r2SCAN run on CuGaGeS4 (I-4) finished: M_tot = 0.00 μB per formula unit
PBE run on Fe₃Co₂ (Pnma) finished: total spin moment = 11.44 μB/formula unit
r2SCAN+U run on KNiCoF₆ (P4/nmm) finished: net moment per formula unit = 0.00 μB
r2SCAN run on Ba₂PdAu (Pmn2₁) finished: M_tot = 0.00 μB per formula unit
r2SCAN run on Y₅Sc₄Al₄ (C2/m) finished: net magnetic moment = 0.00 μB per formula unit
LDA run on Zr₃SiO₈ (I4̄2m) finished: magnetic moment = 0.00 μB/formula unit
PBEsol run on cubic perovskite PbVO₃ (remark: doubtful) finished: net moment per formula unit = 0.33 μB
r2SCAN run on Ca₂Ir₃Pt₆B₅ (P3m1) finished: magnetic moment per formula unit = 0.00 μB
HSE06 run on Ba₂Cu₃O₄Cl₂ (I4/mmm) finished: magnetic moment = 1.00 μB per formula unit
HSE06 run on Ga₂Al₅IrO₁₂ (R3) finished: magnetic moment = 0.00 μB/formula unit
r2SCAN run on LaRhS3 (Pnma) finished: magnetic moment per formula unit = 0.00 μB
r2SCAN+U run on FrCo₂F₇ (P4/mmm) finished: total magnetic moment = 0.00 μB per formula unit